Within r²SCAN+rVV10, Rb₃Mg₂PbBi₃ in Cmme, No. 67 is found to have a volume of the unit cell (36 atoms) of 1353 Å³.
Pb2CdI6 in P-31m was studied in r²SCAN+D3(BJ), where its volume of the unit cell (9 atoms) equals 369.8 Å³ and its volume per atom equals 41.09 Å³.
Nb₆MoCo₅ in Immm, No. 71 was studied in SevenNet-0 (machine-learned potential), where its volume of the unit cell equals 361.2 Å³, its number of atoms in the cell equals 24 and its volume per atom equals 15.05 Å³.
CoPt₂PdSi₄ in Pm, No. 6 was studied in PBEsol, where its volume of the unit cell (Z = 1) equals 111.0 Å³ and its volume per atom equals 13.87 Å³.
strontium molybdate in I4₁/amd, No. 141 was studied in PET-OMAD-S (machine-learned potential), where its volume of the unit cell (24 atoms) equals 397.5 Å³.
UZnGa in P6₃/mmc, No. 194 was studied in HSE06 (remark: doubtful), where its volume of the unit cell equals 113.4 Å³, its number of atoms in the cell equals 6 and its volume per atom equals 18.89 Å³.
Within r2SCAN, Sr₂Pt₃Ga₄Ge in P4̄m2, No. 115 is found to have a volume of the unit cell (Z = 1) of 200.8 Å³ and a volume per atom of 20.08 Å³.
Ba₂SrI₆ in P6̄2m, No. 189 was studied in r²SCAN+D3(BJ), where its volume of the unit cell (Z = 1) equals 362.3 Å³ and its volume per atom equals 40.25 Å³.